Calculated properties

- HfNF (P21/c): DFT-r2SCAN root-mean-square displacement of Hf along one axis at 298 K 0.059 Å, root-mean-square displacement of N along one axis at 298 K 0.069 Å, root-mean-square displacement of F along one axis at 298 K 0.103 Å
- Zr₂TaC₂ (C2/c): DFT-r2SCAN root-mean-square displacement of Zr along one axis at 298 K 0.057 Å, root-mean-square displacement of Ta along one axis at 298 K 0.050 Å, root-mean-square displacement of C along one axis at 298 K 0.062 Å
- Y₂FeCrO₆ (P2₁/c): r2SCAN+U root-mean-square displacement of Y along one axis at 298 K 0.066 Å, root-mean-square displacement of Fe along one axis at 298 K 0.062 Å, root-mean-square displacement of Cr along one axis at 298 K 0.054 Å, root-mean-square displacement of O along one axis at 298 K 0.073 Å
- Ba₁₂Cl₅F₁₉ (P-62m): DFT-r2SCAN root-mean-square displacement of Ba along one axis at 298 K 0.100 Å, root-mean-square displacement of Cl along one axis at 298 K 0.125 Å, root-mean-square displacement of F along one axis at 298 K 0.133 Å
- CsNO3 (P31): DFT-r2SCAN root-mean-square displacement of Cs along one axis at 298 K 0.159 Å, root-mean-square displacement of N along one axis at 298 K 0.148 Å, root-mean-square displacement of O along one axis at 298 K 0.200 Å
- Na2Si2O5 (Pbcn): DFT-r2SCAN root-mean-square displacement of Na along one axis at 298 K 0.114 Å, root-mean-square displacement of Si along one axis at 298 K 0.078 Å, root-mean-square displacement of O along one axis at 298 K 0.113 Å
- Sr2CoO2Cl2 (I4/mmm): r2SCAN+U root-mean-square displacement of Sr along one axis at 298 K 0.089 Å, root-mean-square displacement of Co along one axis at 298 K 0.081 Å, root-mean-square displacement of O along one axis at 298 K 0.091 Å, root-mean-square displacement of Cl along one axis at 298 K 0.107 Å
- SrRhF₆ (P-1): DFT-r2SCAN root-mean-square displacement of Sr along one axis at 298 K 0.109 Å, root-mean-square displacement of Rh along one axis at 298 K 0.084 Å, root-mean-square displacement of F along one axis at 298 K 0.119 Å
- 2H-AgGaO₂ (P6₃/mmc): DFT-r2SCAN root-mean-square displacement of Ag along one axis at 298 K 0.088 Å, root-mean-square displacement of Ga along one axis at 298 K 0.066 Å, root-mean-square displacement of O along one axis at 298 K 0.072 Å
- Cs₂Pt₃S₄ (Fmmm): r2SCAN+rVV10 root-mean-square displacement of Cs along one axis at 298 K 0.152 Å, root-mean-square displacement of Pt along one axis at 298 K 0.120 Å, root-mean-square displacement of S along one axis at 298 K 0.130 Å
- Al2CO (Pna21): DFT-r2SCAN root-mean-square displacement of Al along one axis at 298 K 0.064 Å, root-mean-square displacement of C along one axis at 298 K 0.066 Å, root-mean-square displacement of O along one axis at 298 K 0.066 Å
- SrNiCoF₆ (P-31c): r2SCAN+U root-mean-square displacement of Sr along one axis at 298 K 0.095 Å, root-mean-square displacement of Ni along one axis at 298 K 0.092 Å, root-mean-square displacement of Co along one axis at 298 K 0.095 Å, root-mean-square displacement of F along one axis at 298 K 0.126 Å